Computed values

| compound | symmetry | system | functional | calculated band gap Eg [eV] |
|---|---|---|---|---|
| TiAuNiGa | F-43m | on the lattice of TiPdNiGa | PBEsol | 0.00 |
| Fe₅Co₆Al | Immm, No. 71 | - | r2SCAN | 0.00 |
| Ga2TeS | P-3m1 | +6.75% shear strain between [1-100] and [0001] | evGW0@r2SCAN | 1.77 |
| La2NiGa6 | Fm-3m | (110) surface, 12.5 Å film | PBEsol | 0.00 |
| BeZn2Se3 | P3m1 | - | HSE06 | 2.94 |
| TlAgMg₂F₆ | Fm3̄m, No. 225 | - | HSE06 | 4.00 |
| KBaAs | P6₃/mmc, No. 194 | - | HSE06 | 1.11 |
| Sn₇GeO₁₆ | Immm, No. 71 | - | GW (G0W0@r2SCAN) | 3.33 |